First-principles data

Rh₃Co₅ [Pmm2] was studied in PBEsol+DMFT, where its electronic heat capacity coefficient γ equals 89.92 mJ/(mol K²). Within PBEsol+DMFT, HfPdGa [P-6m2] is found to have an electronic heat capacity coefficient γ of 4.686 mJ/(mol K²). Ru2AuAl3 [P4/mmm] was studied in PBEsol+DMFT, where its electronic heat capacity coefficient γ equals 3.390 mJ/(mol K²). Within PBEsol+DMFT, TiS (titanium(II) sulfide) [P6̄m2] is found to have an electronic heat capacity coefficient γ of 0.802 mJ/(mol K²). NbMo₃S₇Se [Cm] was studied in PBEsol+DMFT, where its electronic heat capacity coefficient γ equals 7.07 mJ/(mol K²). TiAl2 [Cmmm] was studied in PBEsol+DMFT, where its electronic heat capacity coefficient γ equals 3.162 mJ/(mol K²). Hf3MoC4 [Pm-3m] was studied in PBEsol+DMFT, where its electronic heat capacity coefficient γ equals 7.112 mJ/(mol K²). CoPt₄ [I4/mmm] (+1.6% biaxial strain in the (001) plane) was studied in PBEsol+DMFT, where its electronic heat capacity coefficient γ equals 61.60 mJ/(mol K²).